1. CeZnIn [P6₃/mmc], +0.75% (11-20) biaxial strain: DFT-PBEsol lattice parameter a 4.787 Å, c lattice constant 6.901 Å, density ρ 7.816 g/cc, mean nearest-neighbour distance 2.912 Å, shortest Ce nearest-neighbour distance 3.242 Å, distance from Ce to its farthest first-shell neighbor 3.451 Å
2. Pt₃TiTeSe₇ [Cm], freestanding sheet, number of layers: 2: optB88-vdW cleavage energy 0.41 J/m^2
3. C11H11N3O4 [P-1]: r²SCAN+rVV10 electron band mass 3.50 m_0
4. SrZn₂O₃ [Immm]: DFT-r2SCAN lattice parameter a 3.322 Å, length of lattice vector b 4.261 Å, c lattice constant 10.43 Å, density ρ 5.991 g/cc, mean nearest-neighbour distance 2.103 Å
5. amorphous SnO₂, missing oxygen atom (v_O), site-averaged: DFT-HSE06 (remark: this method failed its lab check; a learned potential made the glass; only 1 of 6 sites gave a value) transition level ε(−/2−) measured from the VBM 2.99 eV, transition level ε(−/2−) measured down from the CBM -0.69 eV
6. Ta₂Se(001) [P4/nmm] with a FeNi₃(100) [Pm-3m] overlayer: r²SCAN+rVV10 work of separation W_sep 1.64 J/m^2, shortest interatomic distance across the interface 2.41 Å, contact potential difference Φ(film) − Φ(substrate) 1.20 eV
7. PbFe₂TeO₆ [Cmc2₁]: r²SCAN+U largest atomic magnetic moment 3.79 Bohr magnetons, spontaneous magnetization 0.00 T, energy of the lowest non-ferromagnetic order relative to the ferromagnetic state -166 meV per magnetic atom
8. clinopyroxene NaInGe₂O₆: DFT-r2SCAN B/G 2.00, longitudinal sound velocity vL 5.34 km s⁻¹, vt 2.93 km s⁻¹, mean sound speed 3.26 km s⁻¹, Debye temperature 418 K, lower limit of lattice thermal conductivity 1.2 W m⁻¹ K⁻¹